Computed values

Formula  Space group  Theory  Real part of the relative permittivity at 633 nm  ε_2 at 633 nm
IrPtGa4  I41/amd  r2SCAN  -14  6.5
ordered Hf0.5Zr1.5S3  C2/m, No. 12  r2SCAN  -1.9  6.2
tetragonal GdC2  -  r2SCAN  -5.1  3.9
In6NiMgSr2  P-3m1, No. 164  r2SCAN  -4.9  19
CuPd2Se2  Ibam  r2SCAN  -3.7  12
Cu2Ba3Si4  C2/m, No. 12  r2SCAN  3.4  7.2
SnAgTi2  P4/mmm, No. 123  r2SCAN  3.3  19
Ni4Ca2SiP3  P4mm, No. 99  r2SCAN  2.6  8.6
Ga2AgLa4  R-3m, No. 166  r2SCAN  -0.21  18
Sc8Ge3PSe4  R-3m  r2SCAN  5.6  15
Al6PdMg2  P-3m1, No. 164  r2SCAN  -17  30
InZr2Sc  I4/mmm, No. 139  r2SCAN  -2.9  26